When Zn3CdO4 [R-3m, no. 166] is calculated with PBEsol, the cell volume V (hexagonal axes, 24 atoms) is 252.7 Å³ and the volume per atom is 10.53 Å³.
When VCaO3F [C2/m, no. 12] is calculated with r2SCAN, the volume of the unit cell (24 atoms) is 338.4 Å³.
When PbSiO4 [I41md, no. 109] is calculated with PBE, the cell volume V (Z = 4) is 274.1 Å³.
We ran r2SCAN on Al4AgMg [C2/m, no. 12] and found that its cell volume (12 atoms) is 205.2 Å³.
We ran r2SCAN on HfTiC2 [P4/mmm, no. 123] and found that its volume of the conventional unit cell (4 atoms) is 45.85 Å³ and its volume per atom is 11.46 Å³.
We ran vdW-DF-cx on Ni3Sn-type InTi3 and found that its cell volume V (Z = 2) is 140.0 Å³.
When Ga3AlAs2Sb2 [R3m] is calculated with LDA, the unit cell volume (hexagonal axes) is 603.1 Å³ and the number of formula units Z is 3.
When Sn2GaPd4 [P1, no. 1] is calculated with r2SCAN, the cell volume is 241.2 Å³ and the number of atoms in the cell is 14.
We ran r2SCAN on Ga12AgCa2 [P4/nbm, no. 125] and found that its conventional cell volume is 591.3 Å³ and its number of atoms in the cell is 30.
We ran GFN1-xTB (tight binding) on MoSSe [P-3m1, no. 164] (remark: doubtful: it relaxed to a cell whose proportions differ from the given one's by over 8%) and found that its unit cell volume is 114.8 Å³ and its number of formula units Z is 2.
When ThB12 [Fm-3m] is calculated with PBEsol, the unit-cell volume is 432.7 Å³, the number of atoms in the cell is 52 and the volume per atom is 8.320 Å³.
We ran PBEsol on In3Li [Pm-3m, no. 221] and found that its volume of the unit cell (Z = 1) is 89.42 Å³ and its volume per atom is 22.36 Å³.
We ran r2SCAN on HfOsBe [P-62m] and found that its cell volume is 135.8 Å³, its number of formula units Z is 3 and its volume per atom is 15.09 Å³.
We ran GFN1-xTB (tight binding) on rock-salt InAs [Fm-3m] and found that its volume of the unit cell (Z = 4) is 156.0 Å³ and its volume per atom is 19.51 Å³.
We ran WC on calcite calcium carbonate and found that its unit cell volume (hexagonal axes) is 365.6 Å³, its number of formula units Z is 6 and its volume per atom is 12.19 Å³.
We ran PBE+D3 on ZnCdS2 [P3m1, no. 156] and found that its unit-cell volume (4 atoms) is 89.18 Å³.